crystal & symmetry & theory & result \\
\hline
VIr2Ga & Fm-3m & LDA & unit cell volume 216.4 Å³; number of formula units Z 4; volume per atom 13.53 Å³ \\
CuAl$_5$O$_9$ & P$\bar{3}$ & HSE & volume of the unit cell 258.3 Å³; number of atoms in the cell 30 \\
HfAgGa2 & P4/mmm & r²SCAN & volume of the conventional unit cell (Z = 1) 68.67 Å³ \\
In$_2$BiSe & R$\bar{3}$m & HSE & unit cell volume (hexagonal axes) 332.3 Å³; number of atoms in the cell 12 \\
TaTi$_3$C$_2$N$_2$ & P4/mmm & GFN1-xTB (tight binding) & unit cell volume (8 atoms) 71.20 Å³ \\
EuMgGa & Pnma & r²SCAN & unit-cell volume (Z = 4) 303.6 Å³ \\
GaAl$_5$As$_6$ & Pmm2 & GGA-PBE & unit cell volume (Z = 1) 283.0 Å³ \\
TiNbMnRu & P4mm & GGA-PBEsol & volume of the unit cell (Z = 1) 56.18 Å³ \\
CaSnTe$_2$ & C2/m & r2SCAN-L & cell volume (8 atoms) 260.0 Å³ \\
IrGa & Pnma & r²SCAN & conventional cell volume (8 atoms) 120.8 Å³; volume per atom 15.10 Å³ \\
Li$_2$AlB$_2$ & Cmmm & r²SCAN & volume of the unit cell (Z = 2) 117.2 Å³ \\
ScPb$_2$TaO$_6$ & P2$_1$/c & r²SCAN & cell volume V 266.9 Å³; number of formula units Z 2 \\
Sr$_2$Li$_2$CuAgO$_4$ & C2 & r²SCAN & unit cell volume (40 atoms) 579.4 Å³; volume per atom 14.48 Å³ \\
NiSn$_6$Bi & C2/m & GGA-PBEsol & conventional cell volume (Z = 4) 902.4 Å³ \\
Zr$_3$TaC$_3$Bi$_2$ & P3m1 & r²SCAN & unit-cell volume 162.7 Å³; number of formula units Z 1 \\
KBa$_2$IO$_6$ & Fm$\bar{3}$m & r²SCAN & volume of the conventional unit cell 644.0 Å³; number of formula units Z 4 \\
V$_6$Ge$_2$B & P$\bar{6}$2m & r²SCAN & unit cell volume 114.8 Å³; number of atoms in the cell 9 \\
Cs3ErY2S6 & C2/m & r2SCAN+rVV10 & volume of the unit cell (24 atoms) 682.1 Å³ \\
YZnAl & P6$_3$/mmc & r²SCAN & cell volume (12 atoms) 247.1 Å³; volume per atom 20.59 Å³ \\
KHfS$_2$F & P2$_1$/m & r²SCAN & volume of the conventional unit cell (10 atoms) 229.5 Å³ \\
Zr$_4$PtGa$_3$ & P4/mmm & r²SCAN & unit cell volume (Z = 1) 147.9 Å³; volume per atom 18.49 Å³ \\
W$_2$Ni$_6$Mg$_3$Zn & I4mm & GGA-PBEsol & cell volume V 309.9 Å³; number of atoms in the cell 24 \\
KPbTa2O6 & #225 & GGA-PBEsol & cell volume 517.7 Å³; number of atoms in the cell 40; volume per atom 12.94 Å³ \\
Cu$_4$SnTe$_4$ & I4/mmm & r2SCAN+rVV10 & cell volume (Z = 2) 382.9 Å³ \\